DFT results

Q: What does r²SCAN+rVV10 give for C2H3KS3 (space group P2_1/c)?
A: The electron effective mass me* along the b direction is 2.0 mₑ, the electron effective mass along the c axis is 2.8 mₑ and the effective electron mass along a* is 40 mₑ.

Q: What does r²SCAN+U give for Pd4Cu3YO12 (space group Im-3)?
A: The O quadrupolar asymmetry parameter ηQ is 0.91, the abs(CQ) for O is 7.79 MHz and the highest-frequency O NQR line is 2.09 MHz.

Q: What does PBE0 give for In on Ga's site next to Si on Ga's site in beta-Ga2O3 (space group C2/m)?
A: The pair binding energy (> 0 is attractive) for (In(Ga)-Si(Ga)) (q = +1) from In(Ga) (q = 0) + Si(Ga) (q = +1) is 0.08 eV.

Q: What does r2SCAN meta-GGA give for Ti5NiSb2 (space group I4/mcm)?
A: The distance between nearest nickel atoms is 2.55 Å, the distance between nearest titanium atoms is 2.55 Å, the nearest-neighbour Ti–Ni distance is 2.60 Å and the nearest-neighbour Ti–Sb distance is 2.73 Å.

As measured, unstrained Au5Sn (R32) has a band gap of 0 eV (a metal, no gap).
Q: What does r2SCAN meta-GGA give for Au5Sn (space group R32) (+3% biaxial strain in the (0001) plane, other dimensions held)?
A: The calculated Eg is 0.00 eV.

Q: What does r²SCAN+rVV10 give for P4/mmm FePt(100) on F-43m GaP(110)?
A: The shortest film–substrate distance is 2.26 Å and the interfacial dipole is -0.150 eV.

Q: What does SevenNet-0 (machine-learned potential) give for Co4MnSc (space group F-43m)?
A: The Voigt–Reuss–Hill shear modulus is 43.84 GPa, the VRH-averaged elastic modulus E is 119.9 GPa, the C11 is 190.0 GPa, the C12 is 131.1 GPa, the C44 is 57.22 GPa and the Poisson's ratio (Hill) is 0.367.

Q: What does DFT (PBEsol) give for In5N2As2Sb (space group R3m)?
A: The minimum optical phonon frequency ω_min at the Γ point (imaginary modes negative) is 22.88 cm^-1.

Q: What does r²SCAN+rVV10 give for PaY2Cs2Se6 (space group C2/m) (at 600 K)?
A: The wavenumber below which vibrational modes carry 50% of the heat current is 33 cm^-1 and the wavenumber below which vibrational modes carry 90% of the heat current is 117 cm^-1.

Task: estimate the HSE06+D3 result for ScTaS4 (space group P2/m) (+1.6% biaxial strain in the (100) plane).
Answer: average volume per atom 22.1 Å^3/atom

Q: What does r2SCAN meta-GGA give for BiAgKF5 (space group C2/c)?
A: The energy above hull (E_hull) is 112 meV/atom, the E_coh is 3.57 eV per atom, the crystallographic density Dx is 5.03 g/cc and the energy of formation including the spin-orbit interaction is -2.199 eV per atom.

Q: What does r2SCAN meta-GGA give for Ga2Rh2La(100) (space group P4/nmm) (Ga2Rh2La-terminated, with Ga2Rh2La beneath)?
A: The azimuthally averaged tensile surface stress is 1.4 N/m.

Task: estimate the r²SCAN + SOC result for holes in MgP2O6 (space group C2/c).
Answer: Seebeck coefficient (1e+18 cm⁻³ doping, 300 K) 718 uV/K, Seebeck coefficient (1e+19 cm⁻³ doping, 300 K) 519 uV/K, Seebeck coefficient (1e+20 cm⁻³ doping, 300 K) 321 uV/K and Seebeck coefficient (1e+21 cm⁻³ doping, 300 K) 126 uV/K

Task: estimate the r²SCAN+rVV10 result for MnGeON (space group P4/nmm).
Answer: ΔHf -0.75 eV per atom

Q: What does HSE06 hybrid DFT give for antisite In on the S sublattice in InScS2 (space group R-3m) (remark: further charges may be stable)?
A: The trap level Et − Ev (3+/+) is 0.45 eV, the trap depth Ec − Et (3+/+) is 0.38 eV, the trap level Et − Ev (+/-) is 0.46 eV, the trap depth Ec − Et (+/-) is 0.37 eV, the trap level Et − Ev (-/3-) is 0.78 eV and the trap depth Ec − Et (-/3-) is 0.05 eV.

Q: What does r2SCAN meta-GGA give for RhNiTi4 (space group P4/mmm)?
A: The optical reflectivity R at 450 nm is 52 %, the optical reflectivity R at 550 nm is 62 %, the optical reflectivity R at 633 nm is 59 % and the optical reflectivity R at 650 nm is 59 %.

Q: What does r²SCAN + SOC give for conduction electrons in Al2C3N6 (space group R-3c)?
A: The Seebeck coefficient (1e+18 cm⁻³ doping, 300 K) is -496 uV/K, the Seebeck coefficient (1e+19 cm⁻³ doping, 300 K) is -301 uV/K, the Seebeck coefficient (1e+20 cm⁻³ doping, 300 K) is -126 uV/K and the Seebeck coefficient (1e+21 cm⁻³ doping, 300 K) is -36 uV/K.

Q: What does SevenNet-0 (machine-learned potential) give for Pb3AgLa5 (space group P6_3/mcm)?
A: The compression modulus is 44 GPa.

Task: estimate the PET-OMat-S (machine-learned potential) result for Pt2BaAs (space group I-42d).
Answer: ΔHf -0.76 eV per atom

Task: estimate the r²SCAN+rVV10 with HSE06 band edges result for Pbca HfO2(010) with a Fm-3m TaC(100) overlayer (remark: this method failed a lab check: a barrier's change between two metals on one substrate).
Answer: ΦBn 2.59 eV and ΦBp 3.42 eV

Q: What does r²SCAN + SOC give for mobile holes (h⁺) in In2CdGeN4 (space group I-42m) (remark: The undoped crystal's own electrons and holes change the coefficient by 10 μV/K or more up to 10¹⁹ per cm³ at 600 K and up to 10²⁰ at 900 K, and the second set's often at heavier doping and lower temperature too. Those values, of which some even have their sign reversed, hang on the gap, and on giving electrons and holes the same relaxation time. r2SCAN usually makes a gap too narrow. HSE06 gives these bands a gap of 1.16 eV)?
A: The peak relaxation-time-normalized power factor at 300 K is 42 ×10¹⁰ W/(m K² s), the peak relaxation-time-normalized power factor at 600 K is 68 ×10¹⁰ W/(m K² s) and the peak relaxation-time-normalized power factor at 900 K is 76 ×10¹⁰ W/(m K² s).

Task: estimate the r²SCAN+rVV10 result for I4/mcm AgAuF4(100) on Fd-3m Si(100).
Answer: work per unit area to separate the interface into two free surfaces 3.66 J m-2, shortest film–substrate distance 1.60 Å and interfacial dipole 1.58 eV

Task: estimate the r²SCAN with HSE06 band edges result for N on O's site in Cd3SiO5 (space group P4/nmm) (site 8i at 0.25 0.56 0.3, in the growth that favours it most).
Answer: formation energy (charge 0, Fermi level at VBM) 3.45 eV and formation energy (charge -1, Fermi level at VBM) 5.01 eV

Task: estimate the r²SCAN + SOC result for conduction electrons in spinel cadmium indium sulfide.
Answer: peak relaxation-time-normalized power factor at 300 K 1.5 ×10¹⁰ W/(m K² s), peak relaxation-time-normalized power factor at 600 K 4.7 ×10¹⁰ W/(m K² s) and peak relaxation-time-normalized power factor at 900 K 14 ×10¹⁰ W/(m K² s)

Task: estimate the r2SCAN meta-GGA result for Pd3ZnAg4O8 (space group C2/m).
Answer: average Bader charge of Ag 0.52 e, average Bader charge of Zn 1.37 e, average Bader charge of Pd 1.35 e and average Bader charge of O -0.94 e

Task: estimate the r²SCAN shifted to the HSE06 gap + SOC result for Pb2Cs2S3 (space group P2_1/c).
Answer: calculated energy difference ΔE (absorption onset minus band gap) 0.63 eV, absorption threshold for vertical transitions at α = 10 μm⁻¹ 2.35 eV, direct-transition absorption coefficient α(589 nm) 3.5 per μm and ideal solar cell efficiency η (thickness L = 0.5 μm, direct absorption) 14.4 %

Q: What does r²SCAN+rVV10 give for F-43m HoNiSb(110) grown on P-43m Cu3TaS4(110)?
A: The work per unit area to separate the interface into two free surfaces is 1.62 J m-2, the shortest film–substrate distance is 2.25 Å and the interfacial dipole is -0.32 eV.

Q: What does r2SCAN meta-GGA give for Sc7Sb2Te2 (space group Imm2)?
A: The C11 is 115 GPa, the C12 is 59.7 GPa, the C13 is 46.0 GPa, the C22 is 99.3 GPa, the C23 is 54.8 GPa and the C33 is 117 GPa.

Task: estimate the r²SCAN+rVV10 result for AgC3O2N4H3 (space group P-1).
Answer: modulus of rigidity 10.7 GPa, Young's modulus (Y) 28.2 GPa, lateral contraction ratio ν 0.31, crystallographic density Dx 2.95 g/cc, inverse volume compressibility 20.0 GPa and A^U 4.0

Task: estimate the MACE-MPA-0 (machine-learned potential) result for Cu2Si (space group P-62m).
Answer: ΔHf -0.01 eV per atom

Task: estimate the r2SCAN meta-GGA result for Al3NiLa3Si2 (space group P-62m).
Answer: bare plasma frequency ωpl 2.28 eV, rms electron group velocity at EF 3.17 ×10⁵ m/s, interconnect figure of merit ρλ 33.0 ×10⁻¹⁶ Ω m², ħω_p,min 2.26 eV, largest principal plasma frequency 2.31 eV and product of bulk resistivity and mean free path (ρ0λ) along the optimal axis 30.8 ×10⁻¹⁶ Ω m²

Task: estimate the r²SCAN with HSE06 band edges result for Pt vacancy in PtAs2 (space group Pa-3) (remark: further charges may be stable).
Answer: acceptor ionization energy (0/-) 0.06 eV, trap depth Ec − Et (0/-) 0.55 eV, trap level Et − Ev (-/2-) 0.24 eV, trap depth Ec − Et (-/2-) 0.37 eV, trap level Et − Ev (2-/3-) 0.35 eV and trap depth Ec − Et (2-/3-) 0.26 eV